DFT results

1. La2CoZnSb [P4/mmm]: r2SCAN+rVV10 color coordinate L* 73, a* 3, CIE b* -1, chroma in the CIE L*a*b* colour space 3
2. Pb4SSeTe2 [Imma], Imma order with 62% unlike pairs: PBEsol cell volume per atom 30.4 Å3/atom
3. P63/mcm Ti5Si3(10-10) on P2/c MgWO4(110): r2SCAN+rVV10 with HSE06 band edges (remark: this method failed a lab check: a barrier's change between two metals on one substrate) ΦBn 0.294 eV, ΦBp 4.52 eV
4. Sc3ZnN [Pm-3m], (100) surface, ending in Sc2N over ScZn: r2SCAN electron work function 3.31 eV